DFT results

ordered Sn0.5GeSi1.5N4 (C2) by r²SCAN -> unit cell volume 307.6 Å³, number of atoms in the cell 28, volume per atom 10.99 Å³
intermetallic Au2AgIn2Sn (P-4m2) by GGA-PBEsol -> unit cell volume 135.8 Å³, number of atoms in the cell 6
gallium aluminum nitride (GaAlN2) (P3m1) by PBE+D3 -> unit cell volume 45.11 Å³, number of formula units Z 1
Cd1 Ga4 Sb4 Se1 (Cm) by GGA-PBEsol (remark: doubtful: it relaxed to a cell whose proportions differ from the given one's by over 8%) -> unit cell volume (Z = 2) 570.3 Å³
Sn2GeSiO8 (P1) by rigid-ion Morse (force field) -> unit cell volume (24 atoms) 249.9 Å³
Pb4 S1 Se2 Te1 (Cm) by GAM -> unit cell volume 547.5 Å³, number of formula units Z 2
ordered Cd0.5Hg0.5Se0.5Te0.5 (Pm) by BEEF-vdW -> unit cell volume (8 atoms) 275.8 Å³, volume per atom 34.47 Å³
ScZrTi2P2 (I4mm) by r²SCAN -> unit cell volume 198.2 Å³, number of atoms in the cell 12, volume per atom 16.52 Å³
Ta3Pd (Cmmm) by TM -> unit cell volume 135.8 Å³, number of atoms in the cell 8
niobium tin telluride (NbSnTe4) (P3m1) by rVV10 -> unit cell volume (6 atoms) 188.2 Å³, volume per atom 31.37 Å³
epsilon-Fe5Al8 by r²SCAN -> unit cell volume 683.8 Å³, number of atoms in the cell 52
As6 O12 Os1 (R-3) by rev-vdW-DF2 -> unit cell volume (hexagonal axes, 57 atoms) 799.1 Å³, volume per atom 14.02 Å³
Be1 Hg4 S3 Te2 (R3m) by r2SCAN+D3(BJ) -> unit cell volume (hexagonal axes) 803.7 Å³, number of atoms in the cell 30, volume per atom 26.79 Å³
magnesium zinc oxide (Mg2ZnO3) (P-3m1) by r2SCAN+rVV10 -> unit cell volume (Z = 1) 56.22 Å³
cubic Na3SbSe4 (I-43m) by GGA-PBEsol -> unit cell volume 407.1 Å³, number of atoms in the cell 16, volume per atom 25.45 Å³
SrNiTeO6 (P312) by LDA -> unit cell volume (Z = 1) 114.2 Å³, volume per atom 12.69 Å³
Al2 As5 Ga5 Sb2 (R3m) by MACE-MPA-0 (machine-learned potential) -> unit cell volume (hexagonal axes, Z = 3) 1063 Å³
bismuth tin telluride (BiSnTe) (Imm2) by r²SCAN -> unit cell volume 406.2 Å³, number of formula units Z 4
Al4 As2 Cd1 P2 S1 (Pm) by PET-OMAD-S (machine-learned potential) -> unit cell volume 442.1 Å³, number of formula units Z 2
wolframite-type ScNbO4 (P2/c) by r²SCAN -> unit cell volume (Z = 2) 139.7 Å³
sodium cobalt hydride (NaCoH4) (Cmcm) by GGA-PBE -> unit cell volume (Z = 4) 193.9 Å³
CoPtN (P4/mmm) by r²SCAN -> unit cell volume 35.31 Å³, number of atoms in the cell 3
C2 Nb4 P1 Zn1 (Amm2) by r²SCAN -> unit cell volume (Z = 2) 225.7 Å³, volume per atom 14.10 Å³
ordered NaBr0.75Cl0.25 (Pm-3m) by SOGGA -> unit cell volume (8 atoms) 198.1 Å³
protactinium nitride (PaN) (P63/mmc) by r²SCAN -> unit cell volume (Z = 2) 61.24 Å³
KLuO2 (R-3m) by GGA-PBEsol -> unit cell volume (hexagonal axes) 179.7 Å³, number of atoms in the cell 12
F1 O1 Sc1 (Pmmn) by rev-vdW-DF2 -> unit cell volume 70.95 Å³, number of formula units Z 2
GeSiO4 (C2) by PBE+D3(BJ) -> unit cell volume 367.7 Å³, number of formula units Z 4, volume per atom 15.32 Å³
β-NbPt3 by PET-OMAD-S (machine-learned potential) -> unit cell volume (Z = 4) 245.9 Å³
Ge1 In1 O7 Sc1 Si1 (P1) by SevenNet-l3i5 (machine-learned potential) -> unit cell volume 139.0 Å³, number of atoms in the cell 11
lanthanum nickel boride (LaNiB) (P213) by r²SCAN -> unit cell volume 192.6 Å³, number of atoms in the cell 12
Ni5Ge3 (C2/c) by GGA-PBEsol -> unit cell volume 383.8 Å³, number of formula units Z 4